| compound | symmetry | case | measured | functional | remark | result |
|---|---|---|---|---|---|---|
| tetragonal Cu3SiO4 | I-42m, No. 121 | - | - | HSE06 | - | max. abs. magnetic moment per Cu atom (within atomic spheres) 0.64 Bohr magnetons |
| columbite-type NiNb2O6 | - | - | - | HSE06, on the structure from r2SCAN+U | - | optical dielectric constant 4.96 |
| hexagonal Bi2Si3O9 | P63/m, No. 176 | interstitial Si (Si(i)) | - | r2SCAN with HSE06 band edges | - | no. of unpaired electrons for defect charge +4 0.00; no. of unpaired electrons for defect charge +2 0.00; no. of unpaired electrons for defect charge +1 1; no. of unpaired electrons for defect charge 0 0.00; no. of unpaired electrons for defect charge -2 2; no. of unpaired electrons for defect charge -3 1 |
| rhombohedral Mg2CoWO6 | R3, No. 146 | - | - | revTPSS | - | maximum local spin moment 2.574 Bohr magnetons |
| rhombohedral BaSr2(PO4)2 | R-3m, No. 166 | conduction electrons | - | r2SCAN + SOC | - | highest power factor normalised by the relaxation time at room temperature 15 ×10¹⁰ W/(m K² s); highest power factor normalised by the relaxation time at 600 K 34 ×10¹⁰ W/(m K² s); highest power factor normalised by the relaxation time at 900 K 53 ×10¹⁰ W/(m K² s) |
| amorphous Si77La23 oxide | - | - | - | r2SCAN+rVV10 | a learned potential made the glass | Cahill-Pohl lower limit to the thermal conductivity at room temperature 0.88 W/(m·K); high-temperature minimum thermal conductivity (Cahill model) 0.98 W/(m·K); longitudinal elastic wave speed 4.90 km s⁻¹; shear wave speed 2.75 km s⁻¹ |
| monoclinic Bi10Mo3O24 | C2, No. 5 | - | - | r2SCAN | signs depend on the cell's orientation | e34 coefficient 0.03 C/m²; e36 coefficient -0.16 C/m² |
| orthorhombic ZrS3 | Cmcm, No. 63 | - | ZrS3 (monoclinic, P21/m): optical gap 2.17 eV (single crystal, optical transmission) | r2SCAN + SOC | - | r²SCAN energy gap with spin-orbit interaction 1.28 eV |
| orthorhombic Mo4Ir2PtAg | Pmm2, No. 25 | under biaxial strain of +1.5% in the (001) plane | - | SevenNet-0 (machine-learned potential) | - | E(ε) − E(0) 6.638 meV/atom; mean biaxial stress (tension positive) 4.550 GPa |
| cubic ZrTa3C4 | Pm-3m, No. 221 | - | - | r2SCAN | - | electron–phonon coupling constant λ 0.84; partial λ of the lowest three phonon branches relative to λ_tot 40 %; superconducting transition temperature 8.7 K; Tc^aniso 9.2 K; McMillan Tc 10 K; Tc (Allen-Dynes) 11 K |
| monoclinic YRuF6 | C2/m, No. 12 | - | - | r2SCAN | - | largest spin magnetic moment in an atom-centered sphere 0.64 Bohr magnetons |
| rhombohedral Li7Co8C32O32I | R3m, No. 160 | - | - | r2SCAN | - | calculated density 1.87 g/cm³; cohesive energy per atom 5.61 eV per atom |
| orthorhombic Bi3CrO7 | C2221, No. 20 | - | - | r2SCAN+U | - | energy above the ground-state hull 119 meV/atom; calculated density 8.86 g/cm³; spin-orbit-corrected formation energy per atom -1.332 eV per atom |
| monoclinic C9H6O3W | P21/m, No. 11 | - | - | r2SCAN+rVV10 | - | electric field gradient Vzz at W -3.70 ×10²¹ V/m²; asymmetry parameter of the electric field gradient at W 0.74 |
| hexagonal Zr5Ga4 | P63/mcm, No. 193 | Hf replacing Zr (Hf(Zr)) (14-fold site), 1/20 substitution | - | PBEsol | - | substitutional energy 0.2 eV |
| Rb2GeSe3 | C2/m | electrons | - | r2SCAN + SOC | - | Seebeck coefficient at 600 K and a carrier concentration of 1e+18 cm⁻³ -606 μV K⁻¹; Seebeck coefficient at 600 K and a carrier concentration of 1e+19 cm⁻³ -409 μV K⁻¹; Seebeck coefficient at 600 K and a carrier concentration of 1e+20 cm⁻³ -220 μV K⁻¹; Seebeck coefficient at 600 K and a carrier concentration of 1e+21 cm⁻³ -68 μV K⁻¹ |
| orthorhombic CaCdGa3 | F222, No. 22 | - | - | r2SCAN | - | computed bandgap 0.0 eV |
| EuPdP | P63/mmc | (11-20) surface, 6.2 Å film | - | HSE12 | - | spin polarization near the Fermi level 60.07 %; maximum local spin moment 6.912 Bohr magnetons |
| orthorhombic Ca2BiO2(AsO4) | Cmc21, No. 36 | As-site vacancy (V(As)) | - | DD-RSH-CAM | further charges may be stable | transition level ε(-1/-3) measured from the VBM 3.20 eV; transition level ε(-1/-3) measured down from the CBM 2.61 eV; transition level ε(-3/-5) measured from the VBM 3.51 eV; transition level ε(-3/-5) measured down from the CBM 2.30 eV |
| TiMn2 | P63/mmc | - | - | r2SCAN | - | ρλ product along the least favorable axis 42.4 ×10⁻¹⁶ Ω m² |
| I41md TaAs(001) on I-42m Ag2ZnSnS4(001) | - | - | - | r2SCAN+rVV10 | - | minimum interfacial distance 2.41 Å; interfacial dipole -0.36 eV |
| trigonal Ca2CdO3 | P-3m1, No. 164 | at the lattice parameters of Ca2MgO3 | - | PBEsol | - | lowest optical phonon frequency at Γ (imaginary shown as negative) 129.3 cm^-1; average high-frequency dielectric constant 4.367; orientationally averaged refractive index in the long-wavelength limit 2.090; double refraction (ne − no) -0.021 |
| tetragonal CaLa4N4 | I4/m, No. 87 | (001) face, thickness t = 5.3 Å | - | PBEsol | - | surface energy γ 0.4 J/m² |
| trigonal AgTeF6 | P-31c, No. 163 | - | - | r2SCAN | - | reflectivity at 450 nm 1 %; reflectivity at 550 nm 9 %; reflectivity at 633 nm 33 %; reflectivity at 650 nm 30 % |
| BaPd6In12 | R-3m | - | - | r2SCAN | - | interband ε2 at 0.5 eV 128; interband ε2 at 0.75 eV 71; interband ε2 at 1 eV 53; interband ε2 at 1.25 eV 41; interband ε2 at 1.5 eV 29; interband ε2 at 2 eV 21 |
| Bi12TiO20 | I23 | Ti vacancy | - | HSE06 | further charges may be stable | transition level ε(+1/-4) measured from the VBM 1.40 eV; transition level ε(+1/-4) measured down from the CBM 2.13 eV |
| tetragonal HfTa5B4 | P4/m, No. 83 | - | - | r2SCAN | - | Hf-5d N(EF) per eV per Hf atom 0.53; Ta-5d N(EF) per eV per Ta atom 0.43; B-2p N(EF) per eV per B atom 0.090 |
| hexagonal Na3Ba3AsSb2 | P-62m, No. 189 | - | - | rVV10 | - | CBM effective mass 0.15 m_0 |
| monoclinic La4N2Te3 | C2/c, No. 15 | - | - | r2SCAN+rVV10 | - | computed direct band gap with SOC 1.41 eV |
| monoclinic Cs3Pr2NdSe6 | C2/m, No. 12 | - | - | r2SCAN+rVV10 shifted to the HSE06 gap | - | refractive index at 589 nm normal to the ab plane 2.36; index of refraction along a at a wavelength of 589 nm 2.49; refractive index along the b axis at 589 nm 2.49 |
| monoclinic ordered ScPtIn0.5Ga1.5 | Cm, No. 8 | - | - | r2SCAN | - | elastic stiffness C44 81.9 GPa; elastic stiffness C55 63.9 GPa; elastic stiffness C66 42.0 GPa; elastic stiffness C15 2.2 GPa; elastic stiffness C25 1.8 GPa; elastic stiffness C35 5.3 GPa |
| cubic Cs2NaLuAt6 | Fm-3m, No. 225 | - | - | r2SCAN+rVV10 | - | electron occupation of the 6p subshell per astatine atom 5.5; centroid of the occupied At 6p PDOS (E_VBM = 0) -1.36 eV |